* ordered Mg$_{0.125}$Hg$_{0.875}$Te (space group F$\bar{4}$3m), pair: Hg Mg: a learned potential, in random cells that it relaxed and DFT didn't ordering energy ΔE$_{ord}$ from a machine-learned interatomic potential, in cells optimised with that potential and not with DFT -1 meV per atom